Formula & Symmetry & System & Method & Threshold energy hν for an absorption coefficient of 1 per micron [eV] \\
\hline
Rb$_3$Ba$_2$WReSiO$_{12}$ & P-1, no. 2 & gap: HSE06, wavelength: 589, thickness: 500 & r²SCAN with independent particles and HSE06's gap, where absorption reaches 1 per μm & 3.09 \\
Pb4La4Ti7O24 & P3 & gap: own, wavelength: 775, thickness: 500 & r²SCAN with independent particles and r²SCANh's gap, where absorption reaches 1 per μm & 3.49 \\
Mn$_5$O$_8$ & C2/m, no. 12 & gap: HSE06, wavelength: 193, thickness: 500 & r²SCAN+U with independent particles and HSE06's gap, where absorption reaches 1 per μm & 2.48 \\